- InGeSe (space group R-3m), wavelength: 850: HSE06 with independent particles, at long wavelengths long-wavelength refractive index (HSE06-IPA) 2.98, long-wavelength birefringence in the independent-particle approximation with HSE06 bands 0.103